{"formula": "CuSi2V", "sg": "No. 5", "xc": "r2SCAN", "conventional cell volume (Z = 36) [Å³]": 1767}
{"formula": "Ca2GeSe4Sn", "sg": "No. 10", "xc": "HSE06", "unit-cell volume [Å³]": 207.5, "number of formula units Z": 1}
{"formula": "AgMg", "sg": "Pm-3m", "xc": "LDA", "cell volume V [Å³]": 33.99, "number of formula units Z": 1, "volume per atom [Å³]": 17.00}
{"formula": "CHf2N4SiZr6", "sg": "No. 5", "xc": "PBEsol", "unit cell volume [Å³]": 414.1, "number of formula units Z": 2}
{"formula": "F4O2Rb2W", "sg": "No. 12", "xc": "HSE06", "cell volume V (18 atoms) [Å³]": 315.4}
{"formula": "N6NbSi2Ta", "sg": "No. 25", "xc": "r2SCAN", "unit cell volume [Å³]": 140.5, "number of atoms in the cell": 10, "volume per atom [Å³]": 14.05}
{"formula": "F6MoNa2Tl", "sg": "No. 14", "xc": "r2SCAN+U", "conventional cell volume (20 atoms) [Å³]": 312.4, "volume per atom [Å³]": 15.62}
{"formula": "Ga2In3Li3Nb4O8", "sg": "No. 147", "xc": "r2SCAN", "unit cell volume [Å³]": 1055, "number of atoms in the cell": 80, "volume per atom [Å³]": 13.19}
{"formula": "GeOsRuTi", "sg": "No. 216", "xc": "r2SCAN", "unit cell volume [Å³]": 222.9, "number of atoms in the cell": 16}
{"formula": "O5Sn3Ti", "sg": "No. 11", "xc": "r2SCAN+rVV10", "conventional cell volume (Z = 8) [Å³]": 1116}
{"formula": "HfO6SnSr2", "sg": "No. 123", "xc": "SevenNet-0 (machine-learned potential)", "volume of the unit cell [Å³]": 140.5, "number of formula units Z": 1}
{"formula": "BW4Y", "sg": "No. 191", "xc": "r2SCAN", "volume of the conventional unit cell [Å³]": 203.6, "number of formula units Z": 2, "volume per atom [Å³]": 16.97}